Simulation summary

formula, symmetry, method, lowest Γ-point phonon frequency excluding acoustic modes (imaginary reported as negative) [cm⁻¹], isotropically averaged linear thermal expansion coefficient (TEC) at 300 K [ppm/K], in-plane (⊥ c) coefficient of linear thermal expansion at 300 K [ppm/K], c-axis coefficient of thermal expansion (CTE) at 300 K [ppm/K], Gruneisen gamma at 300 K, constant-pressure heat capacity at 300 K [J/(mol K)]
cesium bismuth selenide (CsBiSe2), "R-3m, #166", DFT (PBEsol), 45.22, 17.88, 17.98, 17.67, 1.522, 100.44